Simulation summary

[r²SCAN with spin–orbit coupling] beta-BaHf(PO4)2, electron transport: thermopower S with 1e+18 carriers/cm³ at 300 K = -469 μV K⁻¹, thermopower S with 1e+19 carriers/cm³ at 300 K = -275 μV K⁻¹, thermopower S with 1e+20 carriers/cm³ at 300 K = -110 μV K⁻¹, thermopower S with 1e+21 carriers/cm³ at 300 K = -23 μV K⁻¹